Simulation summary

| crystal | symmetry | method | remark | mean electron effective mass [m_e] |
|---|---|---|---|---|
| rhombohedral LiBiIn4S8 | R3m | r2SCAN | - | 0.17 |
| orthorhombic Mg2PbSe2Te | Cmc21 | PBEsol | - | 0.28 |
| rhombohedral AgFe2IO6 | R3 | r2SCAN+rVV10 | doubtful | 7.34 |
| cubic ThIrSb | F-43m | r2SCAN+rVV10 | - | 0.08 |
| tetragonal K2NaGeOF5 | I4mm | HSE06 | - | 0.54 |